compound & space group & theory & result & observed \\
\hline
Cs$_{2}$SnBi$_{2}$ & Ibam, No. 72 & r2SCAN+rVV10 & mass density 5.47 g/cm3; energy above the convex hull of competing phases 6 meV/atom; crystal binding energy relative to isolated atoms 2.46 eV atom⁻¹ & - \\
NaCdSb & Pnma, No. 62 & r²SCAN & mass density 5.29 g/cm3; crystal binding energy relative to isolated atoms 2.01 eV atom⁻¹ & - \\
K2SrTa2O7 & I4/mmm & r²SCAN & mass density 6.16 g/cm3; energy above the convex hull of competing phases -63 meV/atom; crystal binding energy relative to isolated atoms 6.28 eV atom⁻¹ & - \\
BaSnGe$_{3}$O$_{9}$ & P-6c2, No. 188 & r2SCAN+rVV10 & mass density 4.84 g/cm3; energy above the convex hull of competing phases 24 meV/atom; crystal binding energy relative to isolated atoms 5.24 eV atom⁻¹ & - \\
Mg$_{3}$PoS$_{2}$ & Cmc2$_{1}$, No. 36 & r²SCAN & mass density 3.60 g/cm3; energy above the convex hull of competing phases 46 meV/atom; crystal binding energy relative to isolated atoms 3.53 eV atom⁻¹ & - \\
Ti$_{4}$TaTc$_{4}$ & I4mm, No. 107 & r2SCAN+rVV10 & mass density 9.36 g/cm3; crystal binding energy relative to isolated atoms 6.56 eV atom⁻¹; density of states at the Fermi level 0.904 per eV per atom & - \\
CrVO$_{2}$(CO$_{3}$) & P-1, No. 2 & r²SCAN & mass density 4.21 g/cm3; crystal binding energy relative to isolated atoms 5.84 eV atom⁻¹ & - \\
tungsten(VI) oxide & Ibam, No. 72 & r2SCAN+rVV10 & mass density 7.15 g/cm3; energy above the convex hull of competing phases 10 meV/atom; crystal binding energy relative to isolated atoms 6.56 eV atom⁻¹ & WO3 (P21/c): density = 7.16 g/cm³, cohesive energy = 2439.8 kJ/mol (standard enthalpy of atomisation at 298 K) \\